Simulation summary

Within r2SCAN + spin-orbit coupling, Cu₂CdSiSe₃S (Cm, No. 8) (remark: The undoped crystal's own electrons and holes change the coefficient by 10 μV/K or more up to 10¹⁸ per cm³ at 900 K, and the second set's often at heavier doping and lower temperature too. Those values hang on the gap, and on giving electrons and holes the same relaxation time. r2SCAN usually makes a gap too narrow. HSE06 gives these bands a gap of 1.64 eV) is found to have an intrinsic S(600 K) along the σ_max axis of -476 uV/K, an intrinsic S(900 K) along the σ_max axis of -329 uV/K, a Seebeck coefficient α without doping (second most conductive axis, T = 600 K) of -543 uV/K, a Seebeck coefficient α without doping (second most conductive axis, T = 900 K) of -350 uV/K, a Seebeck coefficient α without doping (third most conductive axis, T = 600 K) of -580 uV/K and a Seebeck coefficient α without doping (third most conductive axis, T = 900 K) of -375 uV/K.
Within r2SCAN + spin-orbit coupling, tetragonal TlInTe2 (I4/mcm) (remark: The undoped crystal's own electrons and holes change the coefficient by 10 μV/K or more up to 10¹⁸ per cm³ at 600 K and up to 10¹⁹ at 900 K, and the second set's often at heavier doping and lower temperature too. Those values hang on the gap, and on giving electrons and holes the same relaxation time. r2SCAN usually makes a gap too narrow. HSE06 gives these bands a gap of 0.84 eV) is found to have a Seebeck coefficient S of the undoped material at 300 K of -434 uV/K, a Seebeck coefficient S of the undoped material at 600 K of -234 uV/K and a Seebeck coefficient S of the undoped material at 900 K of -183 uV/K.
Within HSE06 + spin-orbit coupling, Li4Ba3Sn8 (C2/m) is found to have a Seebeck coefficient α without doping (third most conductive axis, T = 300 K) of -11 uV/K, a Seebeck coefficient α without doping (third most conductive axis, T = 600 K) of -4 uV/K and a Seebeck coefficient α without doping (third most conductive axis, T = 900 K) of 12 uV/K.
LaP₇ (P2₁/c, No. 14) was studied in r2SCAN + spin-orbit coupling (remark: The undoped crystal's own electrons and holes change the coefficient by 10 μV/K or more up to 10¹⁹ per cm³ at 900 K, and the second set's often at heavier doping and lower temperature too. Those values hang on the gap, and on giving electrons and holes the same relaxation time. r2SCAN usually makes a gap too narrow. HSE06 gives these bands a gap of 1.43 eV), where its Seebeck coefficient S of the undoped material at 600 K equals -360 uV/K and its Seebeck coefficient S of the undoped material at 900 K equals -302 uV/K.
Within HSE06 + spin-orbit coupling, Bi₄GeTe₇ (P-3m1, No. 164) is found to have a Seebeck coefficient S_a of the undoped material at 300 K of -26 uV/K.
Within r2SCAN + spin-orbit coupling, CuBO₂ (I-42d, No. 122) (remark: The undoped crystal's own electrons and holes change the coefficient by 10 μV/K or more up to 10¹⁹ per cm³ at 900 K, and the second set's often at heavier doping and lower temperature too. Those values, of which some even have their sign reversed, hang on the gap, and on giving electrons and holes the same relaxation time. r2SCAN usually makes a gap too narrow. HSE06 gives these bands a gap of 2.85 eV; The holes are so heavy that they may hop rather than move in bands, which the calculation assumes) is found to have a Seebeck coefficient S_a of the undoped material at 900 K of -553 uV/K and a c-axis Seebeck coefficient α_c (undoped, T = 900 K) of -576 uV/K.
Within r2SCAN + spin-orbit coupling, La₂BiInO₇ (Imma, No. 74) is found to have a Seebeck coefficient S of the undoped material at 900 K of -491 uV/K.
Within HSE06 + spin-orbit coupling, BaAu₂GeSe₂S₂ (C2, No. 5) is found to have an intrinsic S(900 K) along the σ_max axis of 216 uV/K, a Seebeck coefficient α without doping (second most conductive axis, T = 900 K) of -68 uV/K and a Seebeck coefficient α without doping (third most conductive axis, T = 900 K) of -512 uV/K.
Tl₃SbS₃ (R3m, No. 160) was studied in HSE06 + spin-orbit coupling, where its Seebeck coefficient S_a of the undoped material at 900 K equals -334 uV/K and its c-axis Seebeck coefficient α_c (undoped, T = 900 K) equals -356 uV/K.
Within HSE06 + spin-orbit coupling, Ba3AlSb3 (Cmce) is found to have a Seebeck coefficient S of the undoped material at 900 K of -46 uV/K.
SrPtGe (P2₁3, No. 198) was studied in r2SCAN + spin-orbit coupling (remark: The undoped crystal's own electrons and holes change the coefficient by 10 μV/K or more up to 10²¹ per cm³ at 300 K, up to 10²¹ at 600 K and up to 10²¹ at 900 K, and the second set's often at heavier doping and lower temperature too. Those values hang on the overlap, and on giving electrons and holes the same relaxation time. HSE06 gives these bands no gap), where its Seebeck coefficient S of the undoped material at 300 K equals 7 uV/K, its Seebeck coefficient S of the undoped material at 600 K equals 14 uV/K and its Seebeck coefficient S of the undoped material at 900 K equals 21 uV/K.
2H-lead iodide (P-3m1, No. 164) was studied in r2SCAN + spin-orbit coupling, where its Seebeck coefficient S of the undoped material at 900 K equals -388 uV/K.